When Ba2Al2GeSi in P-6m2 is calculated with PBEsol with the coupling to phonons, the linear specific heat coefficient is 17.15 mJ/(mol K²).
We ran PBEsol with the coupling to phonons on hexagonal CaBeGe in P-6m2 and found that its linear specific heat coefficient is 3.82 mJ/(mol K²).
When tetragonal La2Mg in I4/mmm is calculated with PBEsol with the coupling to phonons, the linear specific heat coefficient is 16.93 mJ/(mol K²).
We ran PBEsol with the coupling to phonons on tetragonal Cs3Ga8Sn in I-4m2 and found that its linear specific heat coefficient is 21.30 mJ/(mol K²).
We ran PBEsol with the coupling to phonons on hexagonal CaAlGe in P63/mmc and found that its linear specific heat coefficient is 1.52 mJ/(mol K²).
When cubic LiLuTl2 in Fm-3m is calculated with PBEsol with the coupling to phonons, the linear specific heat coefficient is 2.71 mJ/(mol K²).
We ran PBEsol with the coupling to phonons on ScIr2Si2 in I4/mmm and found that its linear specific heat coefficient is 6.64 mJ/(mol K²).
We ran PBEsol with the coupling to phonons on rhombohedral Li2H in R-3m and found that its linear specific heat coefficient is 2.30 mJ/(mol K²).
We ran PBEsol with the coupling to phonons on cubic Nb4C3H in Pm-3m and found that its linear specific heat coefficient is 10.61 mJ/(mol K²).
When Pt4Ag4Cd in I4/mmm is calculated with PBEsol with the coupling to phonons, the linear specific heat coefficient is 9.99 mJ/(mol K²).
We ran PBEsol with the coupling to phonons on tetragonal Li2CuSi2 in I41/amd and found that its linear specific heat coefficient is 3.45 mJ/(mol K²).
When cubic NaAuBi in F-43m is calculated with PBEsol with the coupling to phonons, the linear specific heat coefficient is 4.39 mJ/(mol K²).
We ran PBEsol with the coupling to phonons on rock-salt indium monoarsenide in Fm-3m and found that its linear specific heat coefficient is 5.12 mJ/(mol K²).
We ran PBEsol with the coupling to phonons on cubic Li2ZnAl in F-43m and found that its linear specific heat coefficient is 2.93 mJ/(mol K²).
When tetragonal SrCuAl2Si in I4mm is calculated with PBEsol with the coupling to phonons, the linear specific heat coefficient is 3.34 mJ/(mol K²).
When BiPdTe in P213 is calculated with PBEsol with the coupling to phonons, the linear specific heat coefficient is 4.74 mJ/(mol K²).
When trigonal Ag5AlO2 in P-3m1 is calculated with PBEsol with the coupling to phonons, the linear specific heat coefficient is 3.41 mJ/(mol K²).
When Ti2TlC MAX phase is calculated with PBEsol with the coupling to phonons, the linear specific heat coefficient is 3.06 mJ/(mol K²).
We ran PBEsol with the coupling to phonons on cubic LiZrRuGe in F-43m and found that its linear specific heat coefficient is 22.19 mJ/(mol K²).
When tetragonal CaAlSi in I41md is calculated with PBEsol with the coupling to phonons, the linear specific heat coefficient is 5.91 mJ/(mol K²).
We ran PBEsol with the coupling to phonons on Nb2ReOs in Fm-3m and found that its linear specific heat coefficient is 15.23 mJ/(mol K²).
When tetragonal BaPdSn3 in I4mm is calculated with PBEsol with the coupling to phonons, the linear specific heat coefficient is 5.44 mJ/(mol K²).
When cubic BiPtTe in P213 is calculated with PBEsol with the coupling to phonons, the linear specific heat coefficient is 5.10 mJ/(mol K²).
We ran PBEsol with the coupling to phonons on CaYRh4 in F-43m and found that its linear specific heat coefficient is 13.68 mJ/(mol K²).
We ran PBEsol with the coupling to phonons on Li2CuAl in R-3m and found that its linear specific heat coefficient is 4.11 mJ/(mol K²).
When cubic SrLaTl2 in Fm-3m is calculated with PBEsol with the coupling to phonons, the linear specific heat coefficient is 14.27 mJ/(mol K²).
We ran PBEsol with the coupling to phonons on PdPt2 in P63/mmc and found that its linear specific heat coefficient is 20.21 mJ/(mol K²).
When NaCl-type thorium monophosphide is calculated with PBEsol with the coupling to phonons, the linear specific heat coefficient is 4.34 mJ/(mol K²).
We ran PBEsol with the coupling to phonons on cubic Ra3Ba in Pm-3m and found that its linear specific heat coefficient is 16.32 mJ/(mol K²).
When beta-MgPd3 is calculated with PBEsol with the coupling to phonons, the linear specific heat coefficient is 12.75 mJ/(mol K²).
We ran PBEsol with the coupling to phonons on Li2Mg3As3 in I-4m2 and found that its linear specific heat coefficient is 14.93 mJ/(mol K²).
We ran PBEsol with the coupling to phonons on cubic ZrCu4Ag in F-43m and found that its linear specific heat coefficient is 14.32 mJ/(mol K²).